GeSi₄C₄Sn (I4̄); GGA-PBEsol; lowest optical phonon at the zone centre (negative if imaginary): 171.2 cm⁻¹
Ca₂FeN₂ (Pnma); HSE; theoretical least direct gap: 1.86 eV